DFT results

| crystal | symmetry | case | method | result |
|---|---|---|---|---|
| nickel trialuminide | C2/m | under uniaxial strain of +1% in the [100] direction | r²SCAN | first-shell Al bond distance (max.) 2.838 angstrom; average lateral strain -0.387 % |
| InAl2N3 | Imm2 | +3.6% equibiaxial strain in (001) | r²SCAN | first-shell Al bond distance (max.) 1.937 angstrom; out-of-plane strain ε_⊥ for the (001) orientation -4.353 % |